Calculated properties

Calculations on magnesium platinum fluoride (MgPtF$_5$) (P1) with r²SCAN yield a K$_0$ of 19 GPa.
Calculations on yttrium platinum germanide (Y$_3$Pt$_4$Ge$_6$) (P2$_1$/m) with r²SCAN yield a K$_0$ of 130 GPa.
Calculations on magnesium silicide (P4/nmm) with r²SCAN yield a K$_0$ of 57 GPa. In the lab, Mg2Si (Fm-3m) shows a bulk modulus of 55 GPa.
With r²SCAN, we obtain for intermetallic CuAg$_9$ (P4/mmm) a K$_0$ of 107 GPa.